Simulation summary

TlGaGeTe3 in Cmcm / r2SCAN+rVV10 / interband absorption edge 0.64 eV / total solar absorptance of an opaque surface 52 % / daylight transmission at 10 nm thickness 18 % / spectral width of the indefinite-permittivity range 0.00 eV / ⟨ε2^inter⟩ (800–2500 nm) 3.7
NiAl(110) deposited on Zr-terminated ZrB2(0001) / r2SCAN+rVV10 / work of separation 3.96 J/m^2 / metal–substrate work of adhesion Wa (not exceeding 2σ_metal) 3.96 J/m^2 / angle of contact 11 degrees / interlayer distance at the interface 2.44 Å
Ca2Ir2In3Ge in Cm / r2SCAN / minimum Ir–Ge interatomic distance 2.54 Å / minimum Ir–In interatomic distance 2.70 Å / minimum Ca–Ir interatomic distance 2.90 Å
KAg5F6 in C2/m / r2SCAN / conduction-band effective mass 0.55 m_e
V4Zn2CN in P-3m1 / r2SCAN / C11 348 GPa / C12 81.9 GPa / C13 98.4 GPa / C33 287 GPa / C44 113 GPa / C14 0.7 GPa
LiLaTe2 in R-3m / AM05 / formation enthalpy -1.35 eV/atom
K2LuIO6 in Fm-3m / r2SCAN / Bader volume averaged over K sites 16.4 Å^3 / Bader volume averaged over Lu sites 11.7 Å^3 / Bader volume averaged over I sites 8.1 Å^3 / Bader volume averaged over O sites 13.7 Å^3
cubic TiW(100) [bcc (100)]/orthorhombic Ag2BaSnS4(001) / r2SCAN+rVV10 / shortest film–substrate distance 2.37 Å / interface dipole (ID) -0.999 eV
magnesium cyanamide (MgCN2) in R-3m, (11-20) in-plane biaxial strain of +1%, no out-of-plane cell relaxation / mBEEF / theoretical min. direct gap 5.519 eV
Sr2YPbN in P4/mmm / r2SCAN+rVV10 / magnetic moment per atom 0.00 μB per atom
infinite-layer SrCuO2 in P4/mmm, Si substituting for Cu, 25% Si / PBEsol / DOS within ~0.4 eV of EF 0.494 states/eV per atom
MgZn3F8 in Cm / HSE06 / theoretical Eg 6.57 eV
calcium monocarbide (CaC) in C2/m / r2SCAN+rVV10 / shear modulus 13.5 GPa / Young's modulus 35.5 GPa / Poisson's ratio 0.31 / D_calc 1.95 g cm⁻³ / bulk modulus of elasticity 31.7 GPa / universal anisotropic index 2.3
Rb5Zr4F21 in P2_1 / r2SCAN / Bader volume averaged over Rb sites 25.7 Å^3 / Bader volume averaged over Zr sites 9.7 Å^3 / Bader volume averaged over F sites 15.6 Å^3
Ag4Zn in I4/mmm / r2SCAN / electron occupation of the 4d subshell per silver atom 9.9 / Ag 4d-band center vs. EF (occupied states) -4.94 eV / electron occupation of the 3d subshell per zinc atom 10 / Zn 3d-band center vs. EF (occupied states) -7.82 eV
BaSb2B2O7 in R32, Sb-on-Ba antisite defect (Sb_Ba) / r2SCAN with HSE06 band edges (remark: further charges may be stable) / E(0/+) - E_VBM 2.34 eV / E_CBM - E(0/+) 1.24 eV